Calculations on the 99Ru Mössbauer spectrum of AgLa4Ru2 (P1) with r2SCAN meta-GGA yield a mean isomer shift against Ru metal of 0.00 mm/s.
With r2SCAN meta-GGA, we obtain for the 99Ru Mössbauer spectrum of BiRu2Y6 (Immm) a mean isomer shift against Ru metal of 0.16 mm/s.
With r2SCAN meta-GGA, we obtain for the 99Ru Mössbauer spectrum of CaLa3Ru (Cm) a mean isomer shift against Ru metal of 0.27 mm/s.